## CoSrSi in P4/nmm, #129, (100) face, 5.8-Å-thick slab
r²SCAN+rVV10 results
electron work function: 2.71 eV

## VHgBr₃ in P-1
r²SCAN+U+rVV10 results
bulk resistivity times mean free path along the axis where the product is largest: 714 ×10⁻¹⁶ Ω m²
spin polarisation of the current: 20 %

## BiP$_{2}$O$_{6}$ in Cmcm, #63
DFT-HSE06 results
calculated SOC-corrected band gap: 0.00 eV

## NiHgCuF$_{6}$ in P4$_{2}$nm, #102
r²SCAN+U results
calculated minimum direct energy gap: 2.46 eV
calculated SOC-corrected band gap: 2.23 eV

## ZrAu$_{3}$Te$_{4}$ in P-43m, #215
r²SCAN+rVV10 results
B$_{0}$: 33 GPa

## zinc-blende MgSe in F-43m, Li on Mg's site
r²SCAN+rVV10 with HSE06 band edges results
remark: further charges may be stable
number of unpaired electrons (q = 0): 1
number of unpaired electrons (q = -1): 0.00

## AlGaAgMg$_{2}$ in P2$_{1}$/m, #11
DFT-r2SCAN results
plasma frequency ω$_{p}$: 5.33 eV
RMS Fermi velocity: 9.25 ×10⁵ m/s
ρ$_{0}$ × λ: 16.7 ×10⁻¹⁶ Ω m²
ω$_{p}$,min: 4.38 eV
maximum plasma energy ħω_p: 5.82 eV
ρ$_{0λ}$ along the best axis: 14.5 ×10⁻¹⁶ Ω m²

## BiI$_{3}$ (bismuth triiodide) in P-31m, #162, F atom occupying an I lattice site, host decomposition products as atomic reservoirs
r²SCAN+rVV10 with HSE06 band edges results
remark: further charges may be stable
defect formation energy at the valence band maximum (q = 0): 0.59 eV

## HfInSe in P4/nmm
MACE-MPA-0 (machine-learned potential) results
B$_{0}$: 88 GPa

## Ga$_{2}$Mg$_{8}$Si in C2/m, #12
DFT-r2SCAN results
bulk resistivity times mean free path along the axis where the product is largest: 19.1 ×10⁻¹⁶ Ω m²

## InYCaCl$_{6}$ in P-31c, #163
r²SCAN+rVV10 shifted to the HSE06 gap results
static refractive index n(0): 1.79
high-frequency dielectric constant ε$_{∞}$: 3.19
real part of the complex refractive index at 589 nm: 1.83
optical anisotropy Δn in the long-wavelength limit: 0.009
optical birefringence at 589 nm: 0.007
Abbe value: 24

## Pu$_{2}$CdMgO$_{8}$ in Cmmm, #65
r²SCAN+U results
mean atomic volume: 13.1 Å³ per atom

## MgRh in C2/m
DFT-r2SCAN results
nearest-neighbour spacing d(Rh–Rh): 2.65 Å
distance between the nearest magnesium and rhodium atoms: 2.67 Å

## LuCsS$_{2}$ in R-3m, #166
r²SCAN+rVV10 results
energy above hull (E$_{hull}$): 0.0 meV atom⁻¹
energy of cohesion: 5.00 eV/atom
crystal density: 5.66 g/cm3

## CrAmOS2 in C2/m
DFT-r2SCAN results
3d-projected electron count per Cr site in the occupied bands: 4.4
occupied Cr 3d band centre relative to the VBM: -2.63 eV
6d-projected electron count per Am site in the occupied bands: 1.3
occupied Am 6d band centre relative to the VBM: -4.07 eV
5f-projected electron count per Am site in the occupied bands: 6.3
occupied Am 5f band centre relative to the VBM: -0.95 eV

## RuMnPuSi$_{2}$ in I-4m2, #119
DFT-r2SCAN results
distance between the nearest manganese and silicon atoms: 2.42 Å
distance between the nearest ruthenium and silicon atoms: 2.42 Å
distance between the nearest plutonium and silicon atoms: 3.07 Å

## glassy Si:H (26 at.% H, 2.096 g/cm3)
r²SCAN+rVV10 results
remark: a learned potential made the glass; this method failed its lab check; its conductivities tend to be low
Allen-Feldman thermal conductivity at room temperature: 0.556 W m⁻¹ K⁻¹
thermal diffusivity at room temperature: 0.326 mm²/s

## Sr2FeNbO6 in Fm-3m
DFT-PBEsol results
mean atomic volume: 12.3 Å³ per atom

## Zr$_{2}$Y$_{2}$S$_{7}$ in Imm2, #44
r²SCAN shifted to the HSE06 gap results
index of refraction along a at a wavelength of 589 nm: 3.16
real part of the refractive index for E ∥ b at 589 nm: 3.28
refractive index n$_{c}$ at 589 nm: 3.31

## D03 AlCu$_{3}$, Zn atom occupying a Cu lattice site (next to 8 Cu), 1 of 24 replaced
DFT-r2SCAN results
remark: doubtful: the k-mesh, or the interpolation on it, may be too coarse
near-Fermi-level density of states (DOS, window half-width ≈ 0.4 eV): 0.263 states/eV per atom

## YLiOS in P4/nmm, #129
DFT-r2SCAN results
crystal density: 3.823 g/cm3
⟨d$_{NN}$⟩: 2.316 Å
unit-cell edge length a: 3.826 Å
lattice parameter c: 8.542 Å
average distance from the Y site to its 4 nearest neighbors: 2.220 Å

## Ti2CuZn5 in I4/mmm
DFT-r2SCAN results
real part of the dielectric function at 633 nm: 4.0
ε$_{2}$ at 633 nm: 20

## Ni2MnS4 in Imma
DFT-r2SCAN results
density of states at the Fermi level: 0.38 per eV per atom

## Ga$_{5}$PdLa$_{3}$O$_{14}$ in P321, #150
DFT-r2SCAN results
average QTAIM atomic volume of La: 18.9 Å3
average QTAIM atomic volume of Pd: 11.1 Å3
average QTAIM atomic volume of Ga: 8.4 Å3
average QTAIM atomic volume of O: 13.8 Å3

## GaIn$_{3}$Te$_{4}$, free-standing 2D crystal, uniaxial strain ε$_{xx}$ = +0.75%, x ∥ shortest lattice vector
rSCAN results
calculated band gap: 1.56 eV

## GaIrY$_{2}$ in P2$_{1}$/m, #11
DFT-r2SCAN results
distance between the nearest iridium and gallium atoms: 2.67 Å
distance between the nearest yttrium and iridium atoms: 2.92 Å

## YErTl$_{2}$S$_{4}$ in P2/m, #10
r²SCAN+rVV10 results
density-of-states mass of conduction electrons: 1.2 m0
effective density of states in the conduction band at room temperature: 3.4e+19 per cm³
energy separation to the next conduction band: 0.05 eV
effective mass of holes: 0.36 m0
m*$_{DOS}$,h: 0.41 m0
effective DOS N$_{v}$ (T = 300 K): 6.6e+18 per cm³

## MgSiAsP in Cc, #9, 2p core orbital of magnesium, reference: magnesium, in space group 194
DFT-r2SCAN results
VBM-referenced binding energy (BE): 49.30 eV
core-level shift (CLS): -0.20 eV
initial-state BE shift: -1.08 eV
screening contribution to ΔE$_{B}$: 0.88 eV

## Li$_{3}$CmTe$_{3}$ in R-3, #148
DFT-HSE06 results
calculated band gap: 2.60 eV

## BaZnTe₂O₇ in Ama2, barium vacancy (V_{Ba}), Δμ at the growth limit of lowest defect ΔHf
r²SCAN with HSE06 band edges results
remark: further charges may be stable
defect formation energy at the valence band maximum (q = +1): 5.98 eV
defect formation energy at the valence band maximum (q = 0): 5.75 eV
defect formation energy at the valence band maximum (q = -2): 6.67 eV

## Cu$_{2}$GdLiF$_{8}$ in I422, #97
r²SCAN+U results
Gd local moment: 6.87 Bohr magnetons
Cu local moment: -0.80 Bohr magnetons
F local moment: -0.05 Bohr magnetons

## Rb4KTl3Cl8 in R-3m
r²SCAN+rVV10 results
calculated band gap: 4.16 eV